* Zr2CN4 (No. 164): LDA cell volume per atom 12.1 A^3/atom